Simulation summary

DFT (r2SCAN) gives Ba3H5Cl [Cmcm] a computed least direct gap of 2.98 eV. hybrid DFT (HSE06) gives Ag2PbRuBr8 [P2/m] a computed least direct gap of 0.47 eV. vdW-DF-cx predicts that Zn2MoO4(TeO3) [P21] has a computed least direct gap of 3.36 eV. hybrid DFT (HSE06) predicts that Rb2MgSnSe4 [I-42m] has a computed least direct gap of 2.95 eV, a computed band gap with spin-orbit coupling of 2.81 eV and a computed least direct gap with spin-orbit coupling of 2.81 eV.